First-principles data

## As₂ClGa₂H₂I (Pm, no. 6)
HSE06+D3 results
magnetic moment: 0.00 μB/formula unit

## K2RhN2 (P-3m1)
DFT-r2SCAN results
net magnetic moment per formula unit: 0.00 μB

## Co₃Ga₂V₃ (R3m, no. 160)
DFT-r2SCAN results
total spin moment: 0.00 μB/formula unit

## CsPb₃Pd₃Tl₂ (P3m1, no. 156)
DFT-r2SCAN results
magnetic moment per formula unit: 0.00 μB

## Cu₄P₃Sr (P4/mmm, no. 123)
DFT-r2SCAN results
magnetic moment: 0.00 μB per formula unit

## Al₃Fe₅ (Cmmm, no. 65)
DFT-r2SCAN results
total magnetic moment: 11.94 μB/formula unit

## Ca₅Ir₃O₆S₆ (P-62m, no. 189)
PBEsol+SOC results
remark: another spin order may be lower
magnetic moment per formula unit: 2.51 μB

## NdNi₂Sb₂ (P4/nmm, no. 129)
HSEsol results
remark: other calculations of this phase find no net moment
total magnetic moment: 3.77 μB/formula unit